Computed values

BeAlB3O7 (P-43m) | r2SCAN, quasi-harmonic to first order, at constant pressure, with the electrons' part, if any | heat capacity at constant pressure at 300 K (r2SCAN): 145 J/(mol K)
V2MnFe (P4/mmm) | DFT (r2SCAN) | distance to the convex hull: 15 meV per atom | E_coh per atom: 4.46 eV/atom | N(EF): 0.39 per eV per atom | bare Sommerfeld coefficient: 3.64 mJ/(mol K²) | mass density: 6.66 g/cc
amorphous Ti60Zr40 | DFT (r2SCAN) (remark: a learned potential made the glass; some cells are partly ordered) | N(EF): 1.2 per eV per atom | γ_bare: 3.5 ×10⁻⁴ k_B/K per atom
Fe4Rh5Pd2 (C2/m) | DFT (r2SCAN) | distance to the convex hull: 85 meV per atom | E_coh per atom: 5.01 eV/atom | N(EF): 0.61 per eV per atom | bare Sommerfeld coefficient: 15.8 mJ/(mol K²) | mass density: 10.39 g/cc
Zn2InTaN4 (Pmn21) | DFT (r2SCAN) | S_vib at 50 K: 13.6 J/(mol K) | S_vib at 100 K: 48.8 J/(mol K) | S_vib at 200 K: 116.0 J/(mol K) | S_vib at 298 K: 170.4 J/(mol K) | S_vib at 600 K: 289.6 J/(mol K) | S_vib at 1000 K: 387.2 J/(mol K)
AgAu7Al2 (I4/mmm) | DFT (r2SCAN) | distance to the convex hull: 8 meV per atom | E_coh per atom: 3.61 eV/atom | N(EF): 0.29 per eV per atom | bare Sommerfeld coefficient: 6.7 mJ/(mol K²) | mass density: 14.19 g/cc | ΔHf (incl. SOC): -0.217 eV/atom
Ca4Au3Ge (Pmm2) | DFT (r2SCAN) | distance to the convex hull: 41 meV per atom | E_coh per atom: 3.60 eV/atom | N(EF): 0.48 per eV per atom | bare Sommerfeld coefficient: 9.04 mJ/(mol K²) | mass density: 6.83 g/cc | ΔHf (incl. SOC): -0.792 eV/atom
Ca3AgIn2 (Cmmm) | DFT (r2SCAN) | distance to the convex hull: 15 meV per atom | E_coh per atom: 2.80 eV/atom | N(EF): 0.52 per eV per atom | bare Sommerfeld coefficient: 7.38 mJ/(mol K²) | mass density: 4.66 g/cc
Fe4Rh3Pd2 (C2/m) | DFT (r2SCAN) | distance to the convex hull: 104 meV per atom | E_coh per atom: 4.90 eV/atom | N(EF): 0.66 per eV per atom | bare Sommerfeld coefficient: 13.86 mJ/(mol K²) | mass density: 10.03 g/cc
La4S7 (I-42m) | DFT (r2SCAN) | distance to the convex hull: 75 meV per atom | E_coh per atom: 5.55 eV/atom | N(EF): 0.09 per eV per atom | bare Sommerfeld coefficient: 2.3 mJ/(mol K²) | mass density: 4.80 g/cc
molybdenum (Mo), biaxial ε∥ = -1.6%, (110) plane | PBEsol+DMFT | linear specific heat coefficient γ: 1.509 mJ/(mol K²) [experiment: unstrained Mo (Im-3m): Sommerfeld coefficient 1.83 mJ/(mol K²) (natural isotopic composition)]
TiHf2B6 (P6/mmm), constrained to the ScHf2B6 lattice | PBEsol+DMFT | linear specific heat coefficient γ: 2.439 mJ/(mol K²)
Mg4NiIn (C2/c) | DFT (r2SCAN) | distance to the convex hull: 14 meV per atom | E_coh per atom: 2.43 eV/atom | N(EF): 0.39 per eV per atom | bare Sommerfeld coefficient: 5.52 mJ/(mol K²) | mass density: 3.68 g/cc
Cu6Zn2Al (C2/m) | DFT (r2SCAN) | distance to the convex hull: 38 meV per atom | E_coh per atom: 3.43 eV/atom | N(EF): 0.26 per eV per atom | bare Sommerfeld coefficient: 5.58 mJ/(mol K²) | mass density: 8.15 g/cc
LaFe12B6 (R-3m) | DFT (r2SCAN) | distance to the convex hull: 78 meV per atom | E_coh per atom: 5.27 eV/atom | N(EF): 0.61 per eV per atom | bare Sommerfeld coefficient: 27.4 mJ/(mol K²) | mass density: 7.13 g/cc
W4Mo3 (C2/m) | DFT (r2SCAN) | distance to the convex hull: 5 meV per atom | E_coh per atom: 6.97 eV/atom | N(EF): 0.47 per eV per atom | bare Sommerfeld coefficient: 7.70 mJ/(mol K²) | mass density: 15.37 g/cc | ΔHf (incl. SOC): 0.007 eV/atom